First-principles data

[r2SCAN meta-GGA] Cs2AgCl7 (space group I4/mmm), +0.8% [001] uniaxial strain: E_strained − E_unstrained = 0.226 meV per atom, stress along the uniaxial loading direction (positive for tension) = 0.280 GPa
[CHGNet 0.3.0 (machine-learned potential)] Cr3Si-type Mo3Sn, under biaxial strain of -2% in the (001) plane: E_strained − E_unstrained = 10.62 meV per atom, ⟨σ∥⟩ (tension positive) = -5.017 GPa
[PET-OMAD-S (machine-learned potential)] AgCu (space group P4/mmm), -2% [100] uniaxial strain: E_strained − E_unstrained = 1.944 meV per atom, stress along the uniaxial loading direction (positive for tension) = -2.386 GPa
[CHGNet 0.3.0 (machine-learned potential)] TaNbPt2Pd8 (space group C2/m), +4.5% uniaxial strain along [100]: E_strained − E_unstrained = 5.320 meV per atom, stress along the uniaxial loading direction (positive for tension) = 2.422 GPa
[PET-OMat-S (machine-learned potential)] ZrMnPt2 (space group Pmmm), under biaxial strain of +0.5% in the (001) plane (remark: not the ground state): E_strained − E_unstrained = 0.410 meV per atom, ⟨σ∥⟩ (tension positive) = 0.813 GPa
[PET-MAD-S 1.6 (machine-learned potential)] MgZn2O3 (space group I-4m2), under biaxial strain of -2.25% in the (110) plane: E_strained − E_unstrained = 4.052 meV per atom, ⟨σ∥⟩ (tension positive) = -2.538 GPa